Computed values

Calculations on Cu2AsTe4 (P-42m) with r2SCAN+rVV10 yield a cell volume (Z = 1) of 193.1 Å³ and a volume per atom of 27.58 Å³.
Calculations on B20 CoSi (P213) with r2SCAN yield a cell volume (8 atoms) of 85.00 Å³ and a volume per atom of 10.62 Å³.
Calculations on K2SO3 (P-3m1) with r2SCAN yield a cell volume (Z = 2) of 212.8 Å³ and a volume per atom of 17.73 Å³.
Calculations on La2Mn2GaGe3 (I-4m2) with r2SCAN yield a cell volume (Z = 4) of 672.3 Å³.
Calculations on Cu2LiPS4 (I-42m) with r2SCAN yield a cell volume of 285.4 Å³ and a number of formula units Z of 2.
With r2SCAN, we obtain for ZnCdTe2 (Pmc21) a cell volume of 254.2 Å³ and a number of formula units Z of 2.
With PBEsol, we obtain for MgZn2F6 (P-31m) a cell volume (9 atoms) of 100.7 Å³ and a volume per atom of 11.19 Å³.
Calculations on InKP2S7 (C2) with PET-OMat-S (machine-learned potential) yield a cell volume of 606.2 Å³, a number of atoms in the cell of 22 and a volume per atom of 27.55 Å³.